Cu2InAlS4 (No. 121), holes by HSE06 + spin-orbit coupling -> Seebeck coefficient at 600 K (doping 1e+18 per cm³) 694 μV/K, Seebeck coefficient at 600 K (doping 1e+19 per cm³) 497 μV/K, Seebeck coefficient at 600 K (doping 1e+20 per cm³) 305 μV/K, Seebeck coefficient at 600 K (doping 1e+21 per cm³) 144 μV/K
ZnReSbO7 (No. 147) by r²SCAN+rVV10 -> volume 13.4 Å³/atom
MoSi2-type Au2Al, +1% biaxial strain in the (001) plane, other dimensions held by MACE-MPA-0 (machine-learned potential) (remark: without LO-TO splitting) -> highest zone-center phonon frequency 163 cm-1
Na2ThPa2Te6 (No. 12) by r²SCAN+rVV10 -> net magnetic moment 0.00 μB/atom
MgCrO3 (No. 63) by r2SCAN -> volume 13.8 Å³/atom
Sn3Bi (No. 225) by r²SCAN+rVV10 -> mean Bader charge (Sn) 0.02 e, mean Bader charge (Bi) -0.06 e
PbZrSn2O7 (No. 11) by r²SCAN+rVV10 (remark: doubtful: it includes the strain energy of another functional's geometry) -> formation energy -2.33 eV/atom
HfRuAl3 (No. 221) by r2SCAN -> electrons per atom (filled shells, Hf 5d) 3.2, band centre from the Fermi level (filled shells, Hf 5d) -2.94 eV, electrons per atom (filled shells, Ru 4d) 7.6, band centre from the Fermi level (filled shells, Ru 4d) -2.82 eV, electrons per atom (filled shells, Al 3p) 2.1, band centre from the Fermi level (filled shells, Al 3p) -3.86 eV
TlNbO4 (P2/c) by vdW-DF2 -> shear modulus (Hill average) 39.94 GPa, Young's modulus (Hill average) 107.4 GPa, Poisson's ratio (Hill average) 0.345, longitudinal speed of sound in a polycrystal 4.859 km/s, transverse speed of sound in a polycrystal 2.366 km/s
Sc2SbNSe3 (P-3m1) by r²SCAN+rVV10 -> density 5.09 g/cm³, energy above competing phases 270 meV/atom, cohesive energy 4.63 eV/atom
MnInF3 (No. 198) by r²SCAN+U -> bulk modulus 56 GPa
V3Ta5 (No. 123), +1% biaxial strain in the (001) plane by r2SCAN -> lattice constant a 3.219 Å, lattice constant c 12.74 Å, density 13.30 g/cm³, mean distance to the nearest neighbour 2.743 Å, shortest distance from V to its first shell of neighbours 2.735 Å, longest distance from V to its first shell of neighbours 2.759 Å
CaCu3O4 (No. 65) by r²SCAN+U+rVV10 -> density 5.17 g/cm³, energy above competing phases 75 meV/atom
pseudo-hollandite TlCr5S8 by HSE06 -> theoretical least direct gap 2.22 eV, theoretical band gap with spin-orbit coupling 1.76 eV
VO2(R) by HSE06 -> spin polarisation near the Fermi level 99.92 %, largest spin moment on one atom 0.893 μB
YGaS3 (No. 40), Si(Ga), in the growth that favours it most by r²SCAN+rVV10 with HSE06 band edges (remark: further charges may be stable) -> formation energy with Fermi level at valence band top (charge +1) -1.41 eV, formation energy with Fermi level at valence band top (charge -1) 4.04 eV
Cu4B9Se9 (P-1) by r2SCAN -> bulk modulus 26 GPa
YbCu3Fe4O12 (No. 204) by r²SCAN+U -> site moments (Yb) 0.84 μB
Cd4AsSe2I (No. 121), (100) slab, 12.4 Å film by HSE06 -> surface electron affinity 3.69 eV
diamond cubic Si (No. 227), C(Si)–C(i) by r2SCAN -> transition level above valence band (0/-1) 0.82 eV
LaMoO4 (No. 88) by r²SCAN+U -> mean electron effective mass 3.30 m_e
Zr4PtGa (No. 97) by PBEsol (remark: without LO-TO splitting) -> highest zone-center phonon frequency 244 cm-1
Ba4CePu3O12 (No. 8) by r²SCAN+U -> site moments (Ce) 0.03 μB
MgIrPdSn (F-43m) by r2SCAN -> electrons per atom (filled shells, Ir 5d) 8.5, band centre from the Fermi level (filled shells, Ir 5d) -2.74 eV, electrons per atom (filled shells, Pd 4d) 9.5, band centre from the Fermi level (filled shells, Pd 4d) -3.63 eV, electrons per atom (filled shells, Sn 5s) 1.4, band centre from the Fermi level (filled shells, Sn 5s) -8.86 eV